## Ce2NiSi3 (No. 187)
PBEsol results
cell volume: 110.9 Å³
number of formula units Z: 1

## AlPt (No. 123)
AM05 results
unit cell volume (Z = 1): 28.54 Å³

## Sr8CuN2 (No. 12)
r2SCAN+rVV10 results
cell volume V (22 atoms): 932.8 Å³

## magnesium orthosilicate (Mg2SiO4) (No. 227)
rigid-ion Morse (force field) results
unit cell volume: 542.0 Å³
number of formula units Z: 8

## Li5AlS4 (No. 59)
r2SCAN results
cell volume (Z = 2): 358.0 Å³

## La6MgGe2Se14 (No. 143)
r2SCAN+rVV10 results
volume of the conventional unit cell (23 atoms): 610.4 Å³

## CuAl2-type dichromium boride
r2SCAN results
unit-cell volume: 110.8 Å³
number of atoms in the cell: 12

## cesium manganese bromide (CsMnBr3) (No. 194)
r2SCAN+U+rVV10 results
unit cell volume: 321.1 Å³
number of formula units Z: 2

## Rb3CrSe4 (No. 42)
r2SCAN results
unit-cell volume: 1111 Å³
number of atoms in the cell: 32
volume per atom: 34.71 Å³

## calcium hafnate (CaHfO3) (No. 148)
r2SCAN results
volume of the unit cell (hexagonal axes): 404.7 Å³
number of formula units Z: 6

## orthorhombic iodine
BEEF-vdW results
unit-cell volume (8 atoms): 399.6 Å³

## CHN5O3 (No. 9)
r2SCAN+D3(BJ) results
unit cell volume: 436.0 Å³
number of formula units Z: 4
volume per atom: 10.90 Å³

## EuSiSe3 (No. 4)
r2SCAN+rVV10 results
unit cell volume: 278.5 Å³
number of formula units Z: 2
volume per atom: 27.85 Å³

## GeTa2O7 (No. 14)
r2SCAN+rVV10 results
cell volume V: 879.2 Å³
number of atoms in the cell: 80

## gadolinium oxyorthosilicate (Gd2SiO5) (No. 14)
r2SCAN results
cell volume: 414.4 Å³
number of atoms in the cell: 32
volume per atom: 12.95 Å³

## silver gallium oxide (AgGaO2) (No. 160)
PBEsol results
unit-cell volume (hexagonal axes, Z = 3): 158.8 Å³

## lithium zirconium nitride (Li2ZrN2) (No. 164)
PBEsol results
volume of the unit cell (5 atoms): 49.83 Å³

## Fe3Co2Ni (No. 10)
EAM (force field) results
remark: doubtful: it relaxed to a cell whose proportions differ from the given one's by over 8%
unit cell volume (Z = 1): 68.53 Å³

## Bi4SbO4I (No. 12)
PBEsol results
volume of the unit cell (20 atoms): 406.9 Å³
volume per atom: 20.35 Å³

## PbTaS2 (P-6m2)
r2SCAN results
volume of the unit cell: 83.48 Å³
number of atoms in the cell: 4
volume per atom: 20.87 Å³

## WCrAl8 (No. 12)
PET-OMat-S (machine-learned potential) results
unit cell volume (Z = 2): 301.0 Å³

## Tl5O2Cl (No. 6)
HSE06 results
cell volume: 219.0 Å³
number of formula units Z: 1

## Ba2CrTiSe6 (No. 164)
r2SCAN+rVV10 results
unit cell volume (10 atoms): 252.4 Å³
volume per atom: 25.24 Å³

## Ba2Pd4PBi3 (No. 99)
PBE results
volume of the unit cell: 264.2 Å³
number of formula units Z: 1

## TmCd3 (No. 221)
PBEsol results
cell volume (4 atoms): 93.13 Å³

## InAlSb2 (No. 31)
PBE results
volume of the unit cell: 266.5 Å³
number of formula units Z: 2
volume per atom: 33.31 Å³

## orthorhombic barium bromide
HSE06 results
unit cell volume: 419.5 Å³
number of atoms in the cell: 12

## TiYSc2O6 (P4/mmm)
MACE-MPA-0 (machine-learned potential) results
unit cell volume: 128.4 Å³
number of atoms in the cell: 10

## ordered GaP0.2As0.2Sb0.6 (No. 160)
r2SCAN results
volume of the conventional unit cell (hexagonal axes): 776.1 Å³
number of atoms in the cell: 30
volume per atom: 25.87 Å³

## MgSn5N4 (No. 164)
r2SCAN+rVV10 results
conventional cell volume: 1290 Å³
number of atoms in the cell: 80
volume per atom: 16.13 Å³

## CaLaHfB3N6 (P-1)
r2SCAN+rVV10 results
cell volume V (Z = 2): 264.2 Å³
volume per atom: 11.01 Å³

## Ca2CuO2Cl (R-3m)
PBEsol results
unit cell volume (hexagonal axes, 18 atoms): 319.6 Å³